Computed values

Task: estimate the DFT (r2SCAN) result for FeRh₅ (Cmmm).
Answer: resistivity times mean free path along worst axis 11.2 ×10⁻¹⁶ Ω m²

Task: estimate the DFT (r2SCAN) result for Sr₄AgSn₈ (Pmm2).
Answer: resistivity times mean free path along worst axis 78.9 ×10⁻¹⁶ Ω m²

Q: What does DFT (r2SCAN) give for Co₂NiPt₈ (C2/m)?
A: The resistivity times mean free path along worst axis is 15.3 ×10⁻¹⁶ Ω m² and the spin polarisation of current is 5 %.

Q: What does DFT (r2SCAN) give for CaCrOTe₂ (C2/m)?
A: The resistivity times mean free path along worst axis is 164 ×10⁻¹⁶ Ω m².

Task: estimate the DFT (r2SCAN) result for LiGdYbS₃ (C2/m).
Answer: resistivity times mean free path along worst axis 413 ×10⁻¹⁶ Ω m²

Task: estimate the DFT (r2SCAN) result for YNb₄S₈ (P6₃/mmc).
Answer: resistivity times mean free path along worst axis 154 ×10⁻¹⁶ Ω m² and spin polarisation of current 9 %

Q: What does DFT (r2SCAN) give for ZrCoAl₅ (P4/mmm)?
A: The resistivity times mean free path along worst axis is 24.9 ×10⁻¹⁶ Ω m².

Q: What does DFT (r2SCAN) give for MoMn₂Ni₉ (P4/mmm)?
A: The resistivity times mean free path along worst axis is 243 ×10⁻¹⁶ Ω m².

Task: estimate the DFT (r2SCAN) result for MgPdIn (I4mm).
Answer: resistivity times mean free path along worst axis 17.8 ×10⁻¹⁶ Ω m²

Q: What does DFT (r2SCAN) give for Ca2Ni3Sn5 (Ibam)?
A: The resistivity times mean free path along worst axis is 23.3 ×10⁻¹⁶ Ω m².

Q: What does DFT (r2SCAN) give for Hf4Ni2SbAs (Pm)?
A: The resistivity times mean free path along worst axis is 46.8 ×10⁻¹⁶ Ω m².

Q: What does DFT (r2SCAN) give for Ni8Pd (I4/mmm)?
A: The resistivity times mean free path along worst axis is 6.21 ×10⁻¹⁶ Ω m² and the spin polarisation of current is 40 %.